Task: estimate the r²SCAN result for Ho2OsGe2 [C2/m].
Answer: interband ε$_2$ at 3 eV 16 and interband ε$_2$ at 5 eV 9.7

Q: What does r2SCAN+rVV10 give for Y$_3$ZnC$_3$ [Pmma, orthorhombic]?
A: The interband ε$_2$ at 0.5 eV is 29, the interband ε$_2$ at 0.75 eV is 24, the interband ε$_2$ at 1 eV is 17, the interband ε$_2$ at 1.25 eV is 16, the interband ε$_2$ at 1.5 eV is 13 and the interband ε$_2$ at 2 eV is 8.9.

Task: estimate the r²SCAN result for HfTiCN [R3m, rhombohedral].
Answer: interband ε$_2$ at 0.5 eV 9.2, interband ε$_2$ at 0.75 eV 2.9, interband ε$_2$ at 1 eV 4.6, interband ε$_2$ at 1.25 eV 5.1, interband ε$_2$ at 1.5 eV 4.5 and interband ε$_2$ at 2 eV 4.0

Task: estimate the r²SCAN result for ZrTa2Ga2 [P4/mbm].
Answer: interband ε$_2$ at 0.5 eV 32, interband ε$_2$ at 0.75 eV 26, interband ε$_2$ at 1 eV 23, interband ε$_2$ at 1.25 eV 23, interband ε$_2$ at 1.5 eV 20 and interband ε$_2$ at 2 eV 16

Q: What does r²SCAN give for LaYGa2 [P4/mmm]?
A: The interband ε$_2$ at 3 eV is 12 and the interband ε$_2$ at 5 eV is 4.7.

Task: estimate the r²SCAN result for NbNiB$_3$ [Cmcm, orthorhombic].
Answer: interband ε$_2$ at 0.5 eV 66, interband ε$_2$ at 0.75 eV 51, interband ε$_2$ at 1 eV 36, interband ε$_2$ at 1.25 eV 32, interband ε$_2$ at 1.5 eV 31 and interband ε$_2$ at 2 eV 25

Q: What does r²SCAN give for Zn$_3$Ga$_3$Sn [P6$_3$/mmc, hexagonal]?
A: The interband ε$_2$ at 0.5 eV is 152, the interband ε$_2$ at 0.75 eV is 106, the interband ε$_2$ at 1 eV is 96, the interband ε$_2$ at 1.25 eV is 86, the interband ε$_2$ at 1.5 eV is 62 and the interband ε$_2$ at 2 eV is 28.

Q: What does r²SCAN give for YScMgGa [F$\bar{4}$3m, cubic]?
A: The interband ε$_2$ at 3 eV is 14 and the interband ε$_2$ at 5 eV is 8.4.